r2SCAN gives Au4Si [Im-3m] a distance to the convex hull of 23 meV per atom, an E_coh per atom of 3.67 eV per atom, a DOS at the Fermi level of 0.08 per eV per atom, a Sommerfeld constant without mass enhancement of 0.90 mJ/(mol K²), a calculated density of 14 g cm⁻³ and a spin-orbit-corrected formation energy per atom of 0.006 eV per atom.
r2SCAN predicts that orthorhombic intermetallic Ti5Pd4Zn [Pmmm, no. 47] has a distance to the convex hull of 41 meV per atom, an E_coh per atom of 4.61 eV per atom, a DOS at the Fermi level of 0.78 per eV per atom, a Sommerfeld constant without mass enhancement of 18.4 mJ/(mol K²) and a calculated density of 7.87 g cm⁻³.